Simulation summary

## ScAlO3 perovskite
DFT-r2SCAN results
percentage change in lattice constant a for a volume change of 1%: 0.24
Δb/b (%) per 1% ΔV/V: 0.44
percent c-axis strain at 1% volumetric strain: 0.32

## tetragonal ordered Ga0.5Al0.5N (I-42d)
DFT-r2SCAN results
percentage change in lattice constant a for a volume change of 1%: 0.34
percent c-axis strain at 1% volumetric strain: 0.32

## tetragonal MgC2 (P4_2/mnm)
DFT-r2SCAN results
percentage change in lattice constant a for a volume change of 1%: 0.23
percent c-axis strain at 1% volumetric strain: 0.54

## orthorhombic CaSnO3
DFT-r2SCAN results
percentage change in lattice constant a for a volume change of 1%: 0.28
Δb/b (%) per 1% ΔV/V: 0.36
percent c-axis strain at 1% volumetric strain: 0.36

## rhombohedral RbFe(SeO3)(SeO4) (R-3m)
r2SCAN+U results
percentage change in lattice constant a for a volume change of 1%: 0.05
percent c-axis strain at 1% volumetric strain: 0.89

## triclinic Tl2SiS3 (P-1)
r2SCAN+rVV10 results
percentage change in lattice constant a for a volume change of 1%: 0.54
Δb/b (%) per 1% ΔV/V: 0.32
percent c-axis strain at 1% volumetric strain: 0.22

## orthorhombic BaPdAs2 (Cmcm)
DFT-r2SCAN results
percentage change in lattice constant a for a volume change of 1%: 0.37
Δb/b (%) per 1% ΔV/V: 0.32
percent c-axis strain at 1% volumetric strain: 0.31